Simulation summary

Q: What does r²SCAN give for Al4B6O15 (R3)?
A: The electron Frohlich coupling is 1.82, the electron polaron binding is 208 meV, the electron polaron mass is 0.87 m_e, the hole Frohlich coupling is 5.40 and the mean longitudinal polar phonon is 112 meV.